Computed values

* Ir3Si5 in P21/c, In on Si's site, site 4e at 0.45 0.22 0.31: DD-RSH-CAM (0/−1) charge transition level above the VBM 0.01 eV, (0/−1) charge transition level below the CBM 1.30 eV
* SrAlPd2Ga in I-4m2, no. 119: DFT (PBEsol) (remark: without LO-TO splitting) highest optical phonon frequency at Γ 260 cm-1
* CaAl2Ge2 in P-3m1, no. 164, conduction electrons: HSE06+SOC Seebeck coefficient (1e+18 cm⁻³ doping, 900 K) -76 μV K⁻¹, Seebeck coefficient (1e+19 cm⁻³ doping, 900 K) -80 μV K⁻¹, Seebeck coefficient (1e+20 cm⁻³ doping, 900 K) -112 μV K⁻¹, Seebeck coefficient (1e+21 cm⁻³ doping, 900 K) -79 μV K⁻¹
* Sr3ZrF10 in Cmcm, no. 63: r2SCAN shifted to the HSE06 gap direct absorption edge (α = 1 μm⁻¹) 8.33 eV, computed offset of the absorption onset above the band gap 0.11 eV, direct absorption edge (α = 10 μm⁻¹) 9.61 eV, absorption coefficient at 589 nm from direct transitions 0.00 per μm, ideal PCE at 0.5 μm absorber thickness (direct transitions only) 0.0 %